r²SCAN predicts that rhombohedral titanium tantalum nitride TiTaN3 [R3c] has a net magnetization of 0.0 μB per atom.

r²SCAN gives monoclinic Pd2P2O7 [C2/m] a net magnetization of 0.0 μB per atom.

GGA-PBE gives Sr2PaP2 [R-3m] a net magnetization of 0.0 μB per atom.

AM05 gives CsCl-type CoGa (lattice fixed to that of CoAl) a net magnetization of 0.0 μB per atom.

HSE gives monoclinic cesium yttrium tungsten oxide CsYW2O8 [P2/c] a net magnetization of 0.0 μB per atom.

r2SCAN+rVV10 predicts that monoclinic potassium thallium lanthanum selenide K2TlLa3Se6 [C2/m] has a net magnetization of 0.0 μB per atom.

r2SCAN+rVV10 gives TlYTe2 [R-3m] a net magnetization of 0.0 μB per atom.

r²SCAN gives NaAlSi2 [I-42d] a net magnetization of 0.0 μB per atom.

r²SCAN predicts that NaCrOF2 [Pnma] has a net magnetization of 0.0 μB per atom.

r²SCAN gives orthorhombic silver copper sulfide AgCuS [Cmcm] a net magnetization of 0.0 μB per atom.

r2SCAN+D4 predicts that cubic LiGa(CN)4 [P-43m] has a net magnetization of 0.0 μB per atom.

r²SCAN gives orthorhombic intermetallic BaAu [Pnma] a net magnetization of 0.0 μB per atom.

r²SCAN predicts that K2LiAgF6 [Fm-3m] has a net magnetization of 0.0 μB per atom.

GGA-PBE predicts that YCuOTe [P4/nmm] has a net magnetization of 0.0 μB per atom.

GGA-PBE predicts that WMoReC3 [R3] has a net magnetization of 0.0 μB per atom.

GGA-PBE predicts that Pb3Lu2Te2O12 [P1] has a net magnetization of 0.0 μB per atom.

r²SCAN predicts that triclinic NaI3Br3 [P1] has a net magnetization of 0.0 μB per atom.

GGA-PBEsol predicts that tetragonal intermetallic BaAuTl3 [I4mm] has a net magnetization of 0.0 μB per atom.

r²SCAN gives orthorhombic Sr7P2N8 [Cmce] a net magnetization of 0.0 μB per atom.

r²SCAN predicts that YGe2 [I41/amd] has a net magnetization of 0.0 μB per atom.

r²SCAN gives hexagonal tungsten beryllium boride WBeB [P63/mmc] a net magnetization of 0.0 μB per atom.

r²SCAN gives orthorhombic Ba2Ge2TeO9 [I222] a net magnetization of 0.0 μB per atom.

r²SCAN predicts that monoclinic intermetallic LaNiBi2 [P21/m] has a net magnetization of 0.0 μB per atom.

r2SCAN+U predicts that monoclinic beryllium chromium fluoride BeCrF5 [C2] has a net magnetization of 0.0 μB per atom.

r²SCAN predicts that orthorhombic intermetallic NaHoIn8 [Amm2] (remark: 4f moments left out) has a net magnetization of 0.0 μB per atom.

r2SCAN+rVV10 gives tetragonal intermetallic Hf2Bi [P4/nmm] a net magnetization of 0.0 μB per atom.

r2SCAN+rVV10 gives orthorhombic SbSeI [Pmn21] a net magnetization of 0.0 μB per atom.

r²SCAN gives Ba2ScHO3 [I4mm] a net magnetization of 0.0 μB per atom.

DFT-LDA gives tetragonal sodium aluminum tin sulfide NaAlSnS4 [I-4] a net magnetization of 0.0 μB per atom.

r2SCAN+rVV10 predicts that cubic rubidium iridium thallium hydride Rb2IrTlH6 [Fm-3m] has a net magnetization of 0.0 μB per atom.

r2SCAN+rVV10 predicts that tetragonal UOCl4 [I4/m] has a net magnetization of 0.0 μB per atom.

r2SCAN+rVV10 gives SrCaAt4 [P2/m] a net magnetization of 0.0 μB per atom.